Computed values

Calculations on Na3MnSb2Se6 in C2/m, monoclinic with DFT-r2SCAN yield a Fermi-level DOS projected onto Mn 3d orbitals (per eV per Mn atom) of 0.43, a Fermi-level DOS projected onto Sb 5s orbitals (per eV per Sb atom) of 0.41, a Fermi-level DOS projected onto Sb 5p orbitals (per eV per Sb atom) of 0.024 and a Fermi-level DOS projected onto Se 4p orbitals (per eV per Se atom) of 0.71.

Calculations on Li on the Cd site (Li_Cd) in ordered CdSe0.25S0.75 in Pmn21, orthorhombic (position 2a, x/a = 0, y/b = 0.16, z/c = 0) with r2SCAN+rVV10 with HSE06 band edges (remark: further charges may be stable) yield an emission bandwidth at 300 K for electron capture by a center of charge 0 of 0.43 eV.

Calculations on a statistically disordered mixed crystal of GaAlO3 in C2/m, monoclinic with DFT-r2SCAN yield an average first-neighbour Ga–O interatomic distance of 1.93 Å and an average first-neighbour Al–O interatomic distance of 1.87 Å.

With DFT-HSE06, we obtain for HoScO2Se in P21/m, monoclinic (remark: 4f levels left out) a calculated direct gap Eg^dir of 3.79 eV.

With r2SCAN+rVV10, we obtain for a-Ge32Sb27Se41 (at.%) (remark: a learned potential made the glass; this method failed its lab check; its conductivities tend to be low) a kAF (T = 600 K) of 0.171 W/(m K).

Calculations on BaWO3 in Pm-3m, cubic with r2SCAN+rVV10 yield a V/N of 13.2 A^3/atom.

With rev-vdW-DF2, we obtain for In5N4P in R3m, rhombohedral (under uniaxial strain of -1.5% in the [0001] direction) a N(E) within ~0.2 eV of EF of 0.066 states/eV per atom.

With MS1, we obtain for the (100) surface of CaCo2Sn2 in I4/mmm (4.2 Å film) a vacuum work function of 3.88 eV.

Calculations on BaGdO3 in R-3c, rhombohedral with DFT-HSE06 (remark: the magnetic order is undecided) yield a largest site-resolved magnetic moment of 6.75 μ_B, a magnetization of 0.83 T and an E(lowest non-FM order) − E(FM) of 38 meV per magnetic atom.

Calculations on V2InN in P63/mmc, hexagonal (same cell size and shape as Ti2InN) with PBEsol+DMFT yield a largest paramagnetic-state d-shell local moment at long times of 0.439 μ_B, a largest instantaneous d-shell moment m_inst of 1.916 μ_B and a ratio of the quasiparticle effective mass to the band mass of 1.486.

With DFT-r2SCAN, we obtain for the 119Sn Mössbauer spectrum of YPd12Sn3 in P4/mmm a site-averaged isomer shift δIS (CaSnO3 or SnO2 reference) of 1.73 mm/s.

Calculations on YSc3O6 in Ia-3 with DFT-r2SCAN yield an energy above the hull (EAH) of 33 meV/atom, an atomization energy per atom of 7.15 eV atom⁻¹ and a theoretical density of 4.21 g cm⁻³.

Calculations on electrons in the conduction band of BiAl2S4 in P4/nnc, tetragonal with r2SCAN + SOC yield a max. power factor/τ (T = 300 K) of 5.7 ×10¹⁰ W/(m K² s), a max. power factor/τ (T = 600 K) of 6.5 ×10¹⁰ W/(m K² s) and a max. power factor/τ (T = 900 K) of 5.5 ×10¹⁰ W/(m K² s).

Calculations on p-type transport in platinum(IV) sulfide in R-3m, rhombohedral with HSE06 + SOC yield a Seebeck coefficient at 300 K and a carrier concentration of 1e+18 cm⁻³ of 692 uV/K, a Seebeck coefficient at 300 K and a carrier concentration of 1e+19 cm⁻³ of 493 uV/K, a Seebeck coefficient at 300 K and a carrier concentration of 1e+20 cm⁻³ of 295 uV/K and a Seebeck coefficient at 300 K and a carrier concentration of 1e+21 cm⁻³ of 104 uV/K.

With SevenNet-l3i5 (machine-learned potential), we obtain for La2TeSO2 in Aem2, orthorhombic (periodic 2/2 multilayer) a V/N of 22.0 A^3/atom.

With r2SCAN+U, we obtain for Cu2Ni2O5 in C2/m, monoclinic a formation energy of -0.91 eV atom⁻¹.

With r2SCAN + SOC, we obtain for Al2Ge2O7 in P21/c, monoclinic a valence-band spin splitting Δv of 0.00 meV, a VB spin-splitting coefficient α of 0.00 eV Å, a spin splitting of the conduction band of 0.00 meV and a spin-splitting strength α in the conduction band of 0.00 eV Å.

Calculations on Lu3IrO7 in P21/m with DFT-r2SCAN yield a nearest-neighbour Ir–O distance of 1.89 Å and a nearest-neighbour Lu–O distance of 2.15 Å.

With DFT-PBEsol, we obtain for SrPtO3 in Imma, orthorhombic (remark: without LO-TO splitting) a highest phonon wavenumber at q = 0 (without LO–TO splitting) of 616 cm-1.

Calculations on SrYb2O4 in Pnma with DFT-HSE06 yield an optical dielectric constant of 3.75, a n of 1.94, a linear birefringence of 0.053, a sub-bandgap reflectance of 0.102 and an electronic dipole polarizability of 11.2 Å³ per formula unit.

With DFT-r2SCAN, we obtain for Sr2Zn2In3 in Cmcm, orthorhombic an average Bader volume of Sr of 21.0 Å^3, an average Bader volume of Zn of 23.1 Å^3 and an average Bader volume of In of 34.0 Å^3.

With r2SCAN+rVV10, we obtain for In3AsS3 in Cm a nearest-neighbour In–S distance of 2.40 Å and a nearest-neighbour In–As distance of 2.58 Å.

With r2SCAN + SOC, we obtain for electrons in CaSnO3 in Imma a Seebeck coefficient at 300 K and a carrier concentration of 1e+18 cm⁻³ of -371 uV/K, a Seebeck coefficient at 300 K and a carrier concentration of 1e+19 cm⁻³ of -183 uV/K and a Seebeck coefficient at 300 K and a carrier concentration of 1e+20 cm⁻³ of -54 uV/K.

With DFT (LDA), we obtain for A15 Mo3Ge in Pm-3n (remark: doubtful: it includes the strain energy of another functional's geometry) a formation energy of -0.20 eV atom⁻¹. In experiments on Mo3Ge (Pm-3n), the formation enthalpy is -21 kJ/mol.

Calculations on Mo2P3 in P-6m2, hexagonal with DFT-r2SCAN yield a ħω_p of 2.72 eV, a r.m.s. Fermi speed of 4.81 ×10⁵ m/s, a ρ0λ product of 34.3 ×10⁻¹⁶ Ω m², a smallest principal plasma frequency of 0.75 eV, a maximum Drude plasma frequency of 3.29 eV and a product of bulk resistivity and mean free path (ρ0λ) along the optimal axis of 24.1 ×10⁻¹⁶ Ω m².

With DFT-r2SCAN, we obtain for a self-localized electron in BaNdGaO4 in P212121, orthorhombic a self-trapping energy of 0.83 eV, a depth of the level below the bottom of the conduction band of 2.71 eV, a strain energy of the distorted lattice of 1.88 eV and a barrier height for site-to-site hopping of 0.41 eV.

With r2SCAN+rVV10, we obtain for cerium sulfide iodide in Pbca, orthorhombic (at 300 kelvin) a lattice thermal conductivity along the a axis of 1.5 W/(m K), a b-direction phonon thermal conductivity kph of 0.84 W/(m K) and a c-axis lattice thermal conductivity of 1.6 W/(m K).

With DFT-r2SCAN, we obtain for Lu3Ni6Si2 in Im-3m a Fermi-level DOS projected onto Lu 5d orbitals (per eV per Lu atom) of 0.21, a Fermi-level DOS projected onto Lu 4f orbitals (per eV per Lu atom) of 0.003, a Fermi-level DOS projected onto Ni 3d orbitals (per eV per Ni atom) of 0.25 and a Fermi-level DOS projected onto Si 3p orbitals (per eV per Si atom) of 0.27.

With DFT-r2SCAN, we obtain for Pd9InSb2 in P4/mmm a lightness in the CIE L*a*b* color space of 85, a colour parameter a* of 0.00, a color parameter b* of 1 and a C* value in CIELAB color space of 1.

With DFT-r2SCAN, we obtain for BaSrAg2S2F2 in P4mm, tetragonal a NLO coefficient d_powder of 1.67 pm/V, a d_max for E(2ω) ∥ E(ω) of 1.98 pm/V and a Miller δ of 0.033 pm/V.

Calculations on TiMnCu4Al2 in P4/mmm, tetragonal with r2SCAN + SOC yield a MCA constant of -0.10 MJ/m³, a magneto-crystalline anisotropy energy E_MCA of -0.067 meV per magnetic atom and a net spin magnetization of 0.46 T.

Calculations on Na3AgBr4 in Pm-3m, cubic with r2SCAN+rVV10 yield an energy above the hull (EAH) of 6 meV/atom, an atomization energy per atom of 3.02 eV atom⁻¹ and a theoretical density of 4.13 g cm⁻³.